Calculated properties

With AMSET without the carriers' screening of phonons (r2SCAN's bands fitted to HSE06's, with spin-orbit coupling), we obtain for CuCd2GaTe4 [I-42m] a ratio of POP to total scattering rate for holes in the pristine crystal at T = 600 K of 94 %, a best-to-worst-axis S²σ ratio at 600 K from AMSET, at the hole concentration that maximises the best-axis S²σ of 1.0, a (S²σ)_max for hole doping along the highest-PF axis (AMSET, T = 600 K) of 16.6 μW/(cm K²), a hole conductivity σ$_p$ from AMSET (10¹⁹ holes/cm³, 600 K) of 52 S/cm and a hole mobility at p = 10¹⁹ cm⁻³ and 600 K (AMSET) of 33 cm² V⁻¹ s⁻¹.

Calculations on PbGe$_3$Se$_4$ [Pm, No. 6] with AMSET without the carriers' screening of phonons (r2SCAN's bands fitted to HSE06's, with spin-orbit coupling) yield a ratio of POP to total scattering rate for holes in the pristine crystal at T = 600 K of 87 %, a best-to-worst-axis S²σ ratio at 600 K from AMSET, at the hole concentration that maximises the best-axis S²σ of 4.1, a (S²σ)_max for hole doping along the highest-PF axis (AMSET, T = 600 K) of 12.2 μW/(cm K²), a hole conductivity σ$_p$ from AMSET (10¹⁹ holes/cm³, 600 K) of 15 S/cm and a hole mobility at p = 10¹⁹ cm⁻³ and 600 K (AMSET) of 9 cm² V⁻¹ s⁻¹.

Calculations on AgMg$_2$GaTe$_4$ [I$\bar{4}$2m, No. 121] with AMSET without the carriers' screening of phonons (r2SCAN's bands fitted to HSE06's, with spin-orbit coupling) yield a ratio of POP to total scattering rate for holes in the pristine crystal at T = 600 K of 95 %, a best-to-worst-axis S²σ ratio at 600 K from AMSET, at the hole concentration that maximises the best-axis S²σ of 1.1, a (S²σ)_max for hole doping along the highest-PF axis (AMSET, T = 600 K) of 11.0 μW/(cm K²), a hole conductivity σ$_p$ from AMSET (10¹⁹ holes/cm³, 600 K) of 22 S/cm and a hole mobility at p = 10¹⁹ cm⁻³ and 600 K (AMSET) of 14 cm² V⁻¹ s⁻¹.